Simulation summary

r2SCAN run on La-Mg-Zn compound La₃MgZn₈ in #160 finished: mean Bader charge (La) = 1.13 e, mean Bader charge (Mg) = 1.41 e, mean Bader charge (Zn) = -0.60 e